DFT results

We ran r2SCAN on Zn4NiAgGa2 [P4/mmm] and found that its conventional cell volume is 118.6 Å³ and its number of atoms in the cell is 8. When zirconium tungsten silicide (ZrWSi) [Ima2, #46] is calculated with WC, the conventional cell volume is 196.6 Å³, the number of atoms in the cell is 12 and the volume per atom is 16.38 Å³. We ran HSE06 on W<sub>4</sub>InCuLa<sub>2</sub>O<sub>16</sub> [P1, #1] and found that its conventional cell volume (24 atoms) is 345.8 Å³. When SnCu<sub>2</sub>BeSeS<sub>3</sub> [P1, #1] is calculated with rev-vdW-DF2, the conventional cell volume (Z = 1) is 154.2 Å³ and the volume per atom is 19.28 Å³. We ran rigid-ion Morse (force field) on calcium metagermanate [R-3, #148] and found that its conventional cell volume (hexagonal axes) is 349.0 Å³ and its number of atoms in the cell is 30. When intermetallic RuCo<sub>2</sub>PtAl<sub>4</sub> [P4/mmm, #123] is calculated with LDA, the conventional cell volume is 97.96 Å³ and the number of atoms in the cell is 8. When AlSnO3 [P-31m] is calculated with r2SCAN+D3(BJ), the conventional cell volume is 137.0 Å³, the number of formula units Z is 2 and the volume per atom is 13.70 Å³. When hafnium zirconium niobium oxide (Hf<sub>2</sub>ZrNbO<sub>8</sub>) [C222, #21] is calculated with SevenNet-l3i5 (machine-learned potential), the conventional cell volume is 342.0 Å³ and the number of atoms in the cell is 24. We ran PBEsol on Ta<sub>6</sub>CAs<sub>5</sub> [Amm2, #38] and found that its conventional cell volume is 406.4 Å³ and its number of atoms in the cell is 24. When ordered Cs<sub>0.5</sub>Li<sub>0.5</sub>H [R3m, #160] is calculated with HSE06, the conventional cell volume (hexagonal axes) is 228.8 Å³ and the number of atoms in the cell is 12. When palladium cobalt nickel germanide (Pd<sub>2</sub>Co<sub>2</sub>Ni<sub>2</sub>Ge<sub>3</sub>) [Amm2, #38] is calculated with SevenNet-0 (machine-learned potential), the conventional cell volume (Z = 2) is 238.1 Å³. We ran PET-OMat-S (machine-learned potential) on Ti2V6C4AsP3 [Cm] and found that its conventional cell volume is 374.3 Å³ and its number of atoms in the cell is 32.